We ran r2SCAN on Ni7AgIn4 [Imm2] (at 7.5 GPa) and found that its lattice constant a is 4.270 angstrom, its unit-cell parameter b is 10.38 angstrom, its lattice parameter c is 7.412 angstrom, its ρ_calc is 9.883 g/cm3, its mean nearest-neighbor separation is 2.477 angstrom and its shortest Ni–neighbor distance in the first coordination shell is 2.379 angstrom.

We ran r2SCAN on Ni2AlSi [P21] and found that its N(E_F) is 0.36 per eV per atom.

When TaNb2B2 [P4/mbm] is calculated with r2SCAN, the interband contribution to ε_2 at 0.5 eV is 37, the interband contribution to ε_2 at 0.75 eV is 33, the interband contribution to ε_2 at 1 eV is 33, the interband contribution to ε_2 at 1.25 eV is 31, the interband contribution to ε_2 at 1.5 eV is 28 and the interband contribution to ε_2 at 2 eV is 24.

We ran rMS-RPBEl on Ti2AlN MAX phase and found that its atomic volume is 13.3 Å^3/atom.

We ran r²SCAN+rVV10 on K3TlIn2Br6 [C2/m] and found that its average QTAIM atomic volume of K is 21.8 Å^3, its average QTAIM atomic volume of Tl is 33.3 Å^3, its average QTAIM atomic volume of In is 32.4 Å^3 and its average QTAIM atomic volume of Br is 43.6 Å^3.

We ran r²SCAN with spin–orbit coupling on CaCr(PO4)2 [C2/m] and found that its magnetocrystalline anisotropy energy per unit volume is 0.17 MJ/m³, its magnetic anisotropy energy (MAE) is 0.15 meV per magnetic atom and its μ₀M_spin is 0.17 T.

When La12Ru6Sn [Im-3] is calculated with r2SCAN, the unsigned quadrupole coupling constant (QCC) of Ru is 67.4 MHz, the position of the highest-frequency peak in the ruthenium NQR spectrum is 18.4 MHz and the electric field gradient V_zz at Sn is 0.00 ×10²¹ V/m².

When GdNiGa3Ge [I4/mmm] is calculated with r2SCAN, the ρ_calc is 7.99 g/cm3, the formation energy with respect to competing phases is 140 meV per atom, the cohesive energy (E_coh) is 3.93 eV/atom and the density of states at the Fermi energy is 0.40 per eV per atom.